DFT results

At the GGA-PBEsol level, Hf2Ta5 in I4/mmm shows a unit cell volume of 262.0 Å³ and a number of atoms in the cell of 14.

At the PBE+D3(BJ)-ATM level, ScInN2 in P4/mmm shows a unit cell volume of 48.19 Å³ and a number of formula units Z of 1.

At the PET-OMAD-S (machine-learned potential) level, Ge9Si in I-4m2 shows a unit cell volume (20 atoms) of 449.2 Å³ and a volume per atom of 22.46 Å³.

At the HSE level, CoPd7 in I4/mmm shows a unit cell volume of 236.5 Å³, a number of atoms in the cell of 16 and a volume per atom of 14.78 Å³.

At the CHGNet 0.3.0 (machine-learned potential) level, CaCu5-type LaCo5 shows a unit cell volume of 87.02 Å³ and a number of formula units Z of 1.

According to LAK, ScIn2Al in I-4m2 has a unit cell volume of 176.8 Å³ and a number of atoms in the cell of 8.

At the MACE-MPA-0 (machine-learned potential) level, LaBiGeN2O2 in P3m1 shows a unit cell volume (7 atoms) of 125.7 Å³.

According to GGA-PBEsol, Ta4CrFe3 in I4/mmm has a unit cell volume (32 atoms) of 445.5 Å³ and a volume per atom of 13.92 Å³.

At the PET-OMat-S (machine-learned potential) level, In2AlP2Sb in Imm2 shows a unit cell volume (Z = 2) of 329.8 Å³ and a volume per atom of 27.48 Å³.

At the r²SCAN level, Sr2AlS8O28 in P21/c shows a unit cell volume (78 atoms) of 1123 Å³ and a volume per atom of 14.40 Å³.

According to r²SCAN, Ag2HgSiS4 in I-42m has a unit cell volume (Z = 2) of 358.6 Å³.

According to GGA-PBEsol, MgZnO2 in P63mc has a unit cell volume of 94.72 Å³ and a number of formula units Z of 2.

At the r²SCAN level, GeMoO4 in C2/m shows a unit cell volume of 243.6 Å³ and a number of atoms in the cell of 24.

According to MACE-MPA-0 (machine-learned potential), MnO in R-3m (remark: doubtful) has a unit cell volume (hexagonal axes) of 70.05 Å³ and a number of atoms in the cell of 6.

According to r²SCAN, B2CO in I-42d has a unit cell volume (Z = 4) of 102.8 Å³.

At the optB88-vdW level, hafnium(II) oxide (HfO) in P-62m shows a unit cell volume (Z = 3) of 74.99 Å³.

At the HISS level, W2TiVO8 in Cmmm (remark: not the ground state) shows a unit cell volume of 252.7 Å³, a number of formula units Z of 2 and a volume per atom of 10.53 Å³.

At the MACE-MPA-0 (machine-learned potential) level, K3NbO8 in I-42m shows a unit cell volume of 391.1 Å³ and a number of atoms in the cell of 24.

According to rVV10, orthorhombic mercury oxide has a unit cell volume (Z = 4) of 136.5 Å³ and a volume per atom of 17.07 Å³.

According to PET-OMAD-S (machine-learned potential), CuAgZnSnS4 in I-4 has a unit cell volume of 332.4 Å³ and a number of atoms in the cell of 16.

At the r²SCAN level, ZnBi2O6 in Pmn21 shows a unit cell volume of 240.2 Å³ and a number of formula units Z of 2.

According to GGA-PBEsol, HfTe3Se in Ama2 has a unit cell volume (20 atoms) of 569.9 Å³.

According to r2SCAN+rVV10, Ba5SnI4 in I4/m has a unit cell volume (20 atoms) of 864.8 Å³.

According to HSE, Cu8GeSe6 in Pmn21 has a unit cell volume of 557.1 Å³ and a number of atoms in the cell of 30.

According to MACE-MPA-0 (machine-learned potential), LaNiNb2O7Cl in P4/mmm has a unit cell volume (Z = 1) of 183.3 Å³ and a volume per atom of 15.28 Å³.

At the r²SCAN level, NaSi in C2/c shows a unit cell volume of 757.1 Å³ and a number of atoms in the cell of 32.

At the PBE+U level, Tl6FeO4 in P63mc shows a unit cell volume of 601.0 Å³ and a number of atoms in the cell of 22.

According to r²SCAN, Lu2AsTe in R3m has a unit cell volume (hexagonal axes, Z = 3) of 302.5 Å³.

At the r²SCAN level, Li9Ag3Bi4 in P-43m shows a unit cell volume (16 atoms) of 309.9 Å³.

At the r2SCAN+D3 level, orthorhombic iridium monosilicide shows a unit cell volume of 111.4 Å³ and a number of formula units Z of 4.

At the r²SCAN level, AlMoF6 in Fm-3m shows a unit cell volume of 455.7 Å³ and a number of formula units Z of 4.

At the r²SCAN level, CrPd4Au4 in I4/mmm (remark: not the ground state) shows a unit cell volume (Z = 2) of 288.1 Å³ and a volume per atom of 16.01 Å³.